DFT results

- monoclinic Hg2SCN (Cm, monoclinic): r2SCAN+D4 unit-cell volume 446.8 Å³, number of formula units Z 4
- Sr2HfNbS6 (P4/mmm): DFT (PBEsol) unit-cell volume 228.1 Å³, number of atoms in the cell 10